Formula & Space group & Method & Result & lab value \\
\hline
CeB4 & P4/mbm & r²SCAN & mass per unit volume 5.80 g/cm^3; energy above the lowest-energy combination of other phases -82 meV/atom; atomisation energy per atom 6.41 eV atom⁻¹; density of states at the Fermi energy 0.56 per eV per atom & density 5.74 g/cm³ (theoretical density) \\
Tl$_3$NbS$_4$ & I$\bar{4}$3m, #217 & r²SCAN+rVV10 & highest pure quadrupole resonance frequency of sulfur 1.95 MHz & - \\
Ba$_2$GdPaO$_6$ & C2/m, #12 & r²SCAN shifted to the HSE06 gap & static refractive index n(0) 1.94; clamped-ion dielectric permittivity ε(∞) 3.77; RI at 589 nm 1.97; Δn (long-wavelength limit) 0.022; optical anisotropy Δn (589 nm) 0.023; Abbe number (ν$_d$) 46 & - \\
InP(110) (F$\bar{4}$3m)/Na$_2$HgO$_2$(110) (I4/mmm) & - & r²SCAN+rVV10 & work of separation per unit area 0.558 J/m^2; shortest interatomic distance across the interface 2.21 Å; interface dipole 2.43 eV & - \\
Li$_6$SnI$_8$ & Fm$\bar{3}$m, #225 & r²SCAN+rVV10 & shortest Li–I distance 3.02 Å; shortest Sn–I distance 3.13 Å & - \\
Ca$_6$Ag$_2$In & Immm, #71 & r²SCAN & incompressibility 28 GPa & - \\
Ca7SeBr12 & R-3 & r²SCAN+rVV10 shifted to the HSE06 gap & direct absorption onset at α = 1 μm⁻¹ 5.47 eV; theoretical optical absorption onset relative to E$_g$ 0.10 eV; direct absorption onset at α = 10 μm⁻¹ 5.67 eV; direct optical absorption coefficient α at λ = 589 nm 0.00 per μm; maximum theoretical PV efficiency for a 0.5-micrometer-thick absorber (direct absorption only) 0.0 % & - \\
hafnium diselenide (HfSe$_2$) & R$\bar{3}$m, #166 & rev-vdW-DF2 & lowest zone-center optical phonon frequency (negative if imaginary) 97.75 cm-1 & - \\